Calculated properties

r2SCAN predicts that trigonal La3CO2 (No. 164) has a L* of 51, a redness (a*) of 0.00, a b* value of 4 and a CIELAB chroma C* of 4.
PET-MAD-S 1.6 (machine-learned potential) predicts that monoclinic GeTl2S4 (No. 12) has a Hill shear modulus of 17.34 GPa, a modulus of elasticity (Hill average) of 44.95 GPa, a ν (Hill average) of 0.296, a polycrystalline longitudinal sound velocity of 3.121 km/s, a vt (polycrystal) of 1.678 km/s and a Debye temperature from elastic wave velocities of 194.8 K.
PET-OMAD-S (machine-learned potential) gives rhombohedral Zn7SeTe6 (No. 160) an incompressibility of 50 GPa.
r2SCAN predicts that hexagonal Ti3CuAl3Ge2 (No. 189) has a reflectivity (450 nm) of 49 %, a reflectivity (550 nm) of 48 %, a reflectivity (633 nm) of 53 % and a reflectivity (650 nm) of 54 %.
HSE06 gives a random substitutional alloy of Ni2.167Co0.833V2O8 (No. 64) a theoretical VBM–CBM gap of 3.43 eV.
r2SCAN predicts that hexagonal Zr5Pb3Te (No. 193) has a rigidity modulus of 56.8 GPa, an elastic modulus (E) of 144 GPa, a ν of 0.27, a crystal density of 9.55 g/cm3, an incompressibility K of 101 GPa and a universal anisotropy factor AU of 0.05.
r2SCAN predicts that BaAg2Au (R3m) has an incompressibility of 48 GPa.
PBE+D3 predicts that C40 niobium disilicide (No. 180) has a cell parameter a of 4.750 Å and a lattice parameter c of 6.548 Å. As measured, it has a = 4.785, c = 6.576 Å (CrSi2 type (C40), X-ray diffraction).